DFT results

[r2SCAN+rVV10] AgAlPo2 (space group I-42d): unit cell volume (16 atoms) = 534.7 Å³, volume per atom = 33.42 Å³
[PET-OMat-S (machine-learned potential)] AgRhCo (space group Pmm2): unit cell volume = 87.49 Å³, number of atoms in the cell = 6
[rev-vdW-DF2] CrS2 (space group I-42d): unit cell volume (12 atoms) = 255.1 Å³
[HSE06+D3] Al2S3 (space group R3m): unit cell volume (hexagonal axes, 30 atoms) = 560.7 Å³, volume per atom = 18.69 Å³
[r2SCAN] Mg5In2Sn4 (space group P2/m): unit cell volume = 275.2 Å³, number of atoms in the cell = 11
[r2SCAN] AgC2N3 (space group Pnma): unit-cell volume (Z = 4) = 349.3 Å³
[PBE] bcc V: cell volume = 26.93 Å³, number of atoms in the cell = 2
[MACE-MPA-0 (machine-learned potential)] Ga2SbAs (space group Cmmm): volume of the unit cell (16 atoms) = 457.5 Å³
[r2SCAN] NaAgZnSnS4 (space group I-4): unit cell volume = 378.9 Å³, number of formula units Z = 2
[r2SCAN] KAsS2 (space group Cc): unit cell volume (16 atoms) = 464.5 Å³, volume per atom = 29.03 Å³
[r2SCAN+rVV10] AgMnTe3 (space group R-3): cell volume V (hexagonal axes, 30 atoms) = 788.1 Å³
[HSE06+D3] YIrW3Se12 (space group P312): unit cell volume = 623.0 Å³, number of formula units Z = 1
[r2SCAN] DyFe2Si2 (space group I4/mmm): unit cell volume = 155.1 Å³, number of formula units Z = 2
[PET-OMAD-S (machine-learned potential)] ScTa5 (space group P-62m): unit cell volume (Z = 1) = 111.0 Å³
[PBEsol] La3GaO (space group Pm-3m): unit-cell volume (Z = 1) = 120.5 Å³
[rev-vdW-DF2] HgB2C8N8 (space group P-3m1): cell volume V = 317.3 Å³, number of formula units Z = 1
[BEEF-vdW] TaNbCSe2 (space group P3m1): conventional cell volume = 91.60 Å³, number of formula units Z = 1
[PET-OMAD-S (machine-learned potential)] stannite Cu2CdGeSe4: unit cell volume (16 atoms) = 361.7 Å³
[PET-OMAD-S (machine-learned potential)] TaTi3V6W2 (space group R3m): unit-cell volume (hexagonal axes, 36 atoms) = 539.9 Å³
[r2SCAN+rVV10] CuBrCl (space group P2_1): unit cell volume (6 atoms) = 134.5 Å³, volume per atom = 22.42 Å³
[r2SCAN+rVV10] Cs2YPuS4 (space group P2/m): unit cell volume = 235.4 Å³, number of atoms in the cell = 8, volume per atom = 29.42 Å³
[PBEsol] Ba3V2O3S4 (space group P6_3): volume of the conventional unit cell = 512.8 Å³, number of atoms in the cell = 24, volume per atom = 21.37 Å³
[LDA] C3Si (space group Pmma): volume of the unit cell (8 atoms) = 63.37 Å³
[r2SCAN+rVV10] SrCoF6 (space group R-3m): volume of the unit cell (hexagonal axes, Z = 3) = 296.9 Å³, volume per atom = 12.37 Å³
[LDA] NbWSnP (space group Imm2): unit cell volume = 137.7 Å³, number of atoms in the cell = 8, volume per atom = 17.21 Å³
[HSE06] Na11La3H8O6 (space group Cmmm): cell volume V (56 atoms) = 826.0 Å³
[PBEsol] TaCuZn2 (space group P4mm): unit cell volume = 56.03 Å³, number of formula units Z = 1
[r2SCAN+U] Ba3NiO4 (space group R3c): unit cell volume (hexagonal axes, Z = 6) = 889.9 Å³
[rev-vdW-DF2] NiPO3 (space group C2/m) (remark: not the ground state): unit-cell volume (20 atoms) = 212.5 Å³
[HSE06] Mg3HgO2F4 (space group Cmcm): cell volume = 586.8 Å³, number of atoms in the cell = 40, volume per atom = 14.67 Å³
[r2SCAN] Rb3In(IO3)6 (space group P-1): cell volume V = 489.7 Å³, number of atoms in the cell = 28
[r2SCAN+rVV10] Sb2SiS5 (space group C2/c): unit cell volume = 1612 Å³, number of formula units Z = 8